{"compound": "P42/nmc ZrO2(001) on P-43m Cu3TaS4(100)", "method": "r2SCAN+rVV10", "shortest distance across the interface [Å]": 2.06}
{"compound": "Ir₂Zn₂B", "space_group": "Cmcm", "method": "r²SCAN", "CIE L*": 74, "redness (a*)": -2, "CIE b*": 2, "C* value in CIELAB color space": 3}
{"compound": "Cs₂ThBr₄F₂", "space_group": "C2/m", "method": "r2SCAN+rVV10", "EFG tensor eigenvalue V_zz for Cs [×10²¹ V/m²]": 4.57, "(V_xx − V_yy)/V_zz at the Cs site": 0.57, "magnitude of C_Q(Cs) [MHz]": 0.379, "Cs NQR frequency ν_NQR (highest line) [MHz]": 0.078, "EFG tensor eigenvalue V_zz for Th [×10²¹ V/m²]": -53.6, "(V_xx − V_yy)/V_zz at the Th site": 0.14}
{"compound": "NbSe₂Cl₂", "space_group": "P1̄", "method": "r2SCAN+rVV10", "maximum phonon frequency [1/cm]": 356, "maximum longitudinal phonon frequency at the Gamma point [1/cm]": 355, "arithmetic mean of the phonon frequencies [1/cm]": 190, "equivalent Debye temperature for the first phonon frequency moment [K]": 365, "maximum phonon gap [1/cm]": 46, "zero-point vibrational energy [meV per atom]": 35.4}
{"compound": "Zn₂VO₃(PO₄)", "space_group": "Cm", "method": "r²SCAN", "conduction-band effective mass [m₀]": 6.50}
{"compound": "Ti₄CuSnN₂", "space_group": "P6̄m2", "method": "r²SCAN", "DOS at E_F [per eV per atom]": 0.35}
{"compound": "amorphous (ZnO)₀.₅₅₉(In₂O₃)₀.₂₄₂(WO₃)₀.₁₉₉", "method": "r2SCAN+rVV10", "remark": "a learned potential made the glass", "Born effective charge averaged over In atoms [e]": 3.33, "Born effective charge averaged over O atoms [e]": -2.09, "Born effective charge averaged over W atoms [e]": 5.50, "Born effective charge averaged over Zn atoms [e]": 2.22}
{"compound": "Ta₃Mo(100) surface", "space_group": "C2/m", "system": "9.2 Å film", "method": "EAM (force field)", "surface formation energy [J/m^2]": 2.08}
{"compound": "Zr₃IrCu₂", "space_group": "Cmmm", "method": "r²SCAN", "interband part of Im ε(ω) at a photon energy of 3 eV": 9.3, "interband part of Im ε(ω) at a photon energy of 5 eV": 12}
{"compound": "RbKNaF4", "space_group": "Cmc21", "method": "r²SCAN", "a-axis electron effective mass [m₀]": 3.7}
{"compound": "KBiO2", "space_group": "C2/c", "system": "at 300 K", "method": "r²SCAN", "lattice heat conductivity [W m⁻¹ K⁻¹]": 2.4, "isotopically pure κ_ph [W m⁻¹ K⁻¹]": 2.4, "lattice thermal conductivity including grain-boundary scattering (100 nm grains) [W m⁻¹ K⁻¹]": 1.7, "phonon thermal diffusivity D_ph [mm²/s]": 1.2, "volumetric heat capacity at constant volume [MJ/(m³ K)]": 1.89, "specific-heat-weighted anharmonic phonon linewidth in percent of frequency": 4.2}
{"compound": "Sc₂Hf₃Si₄", "space_group": "P2₁/c", "method": "r²SCAN", "Sc 3d PDOS at E_F (states/eV/Sc atom)": 0.81, "Hf 5d PDOS at E_F (states/eV/Hf atom)": 0.95, "Si 3p PDOS at E_F (states/eV/Si atom)": 0.11}